| compound | space group | theory | result |
|---|---|---|---|
| Cl1 I5 Rb2 U1 | I4mm, tetragonal | r2SCAN+U | volume of the conventional unit cell 818.3 Å³; number of atoms in the cell 18 |
| Li2MnNpCl8 | P2/m | r2SCAN+U+rVV10 | conventional cell volume 279.8 Å³; number of formula units Z 1 |